With r²SCAN, we obtain for the (310) surface of Zr2Co2Zn in P4/mbm an E_surf of 1.77 J m⁻².

Calculations on the (0001) surface of Rh2Al3 in P-3m1 (10.2 Å film) with r²SCAN+SOC (remark: doubtful: it includes the strain energy of another functional's geometry) yield an E_surf of 1.63 J m⁻².